Calculations on In$_4$PAsSb$_2$ in Ama2, #40 with r²SCANh (remark: doubtful: it includes the strain energy of another functional's geometry) yield a relative energy vs. I-42m ordering of -0.649 meV/atom.